Within r2SCAN + spin-orbit coupling, electron carriers in SrSF in Cmce, orthorhombic is found to have a thermoelectric power (TEP) at 900 K with doping of 1e+18 per cubic centimetre of -804 μV K⁻¹, a thermoelectric power (TEP) at 900 K with doping of 1e+19 per cubic centimetre of -606 μV K⁻¹, a thermoelectric power (TEP) at 900 K with doping of 1e+20 per cubic centimetre of -407 μV K⁻¹ and a thermoelectric power (TEP) at 900 K with doping of 1e+21 per cubic centimetre of -203 μV K⁻¹.